DFT results

orthorhombic K2LiSb (space group #63) was studied in diffusion Monte Carlo on cohesion (with LDA's fixed nodes), where its cohesive energy by diffusion Monte Carlo equals 2.09 eV per atom. (SOF3)(PF6) (space group Pnma) was studied in diffusion Monte Carlo on cohesion (with LDA's fixed nodes), where its cohesive energy by diffusion Monte Carlo equals 3.60 eV per atom. Within diffusion Monte Carlo on cohesion (with LDA's fixed nodes), rhombohedral LiSbF6 (space group #148) is found to have a cohesive energy by diffusion Monte Carlo of 3.98 eV per atom. Within diffusion Monte Carlo on cohesion (with LDA's fixed nodes), monoclinic MgBe8P6 (space group #11) is found to have a cohesive energy by diffusion Monte Carlo of 3.60 eV per atom. orthorhombic ordered Ba0.5Ca0.5ZrO3 (space group #44) was studied in diffusion Monte Carlo on cohesion (with LDA's fixed nodes), where its cohesive energy by diffusion Monte Carlo equals 6.72 eV per atom. Within diffusion Monte Carlo on cohesion (with LDA's fixed nodes), phenacite-type Ge3N4 is found to have a cohesive energy by diffusion Monte Carlo of 4.67 eV per atom.